PET-OMat-S+D3(BJ) (machine-learned potential) gives LiCH3O3 in Pna21 a cell volume (32 atoms) of 302.4 Å³.